Simulation summary

Task: estimate the r²SCAN+D4 result for GaSe2 (P-1).
Answer: atomic volume 25.9 A^3/atom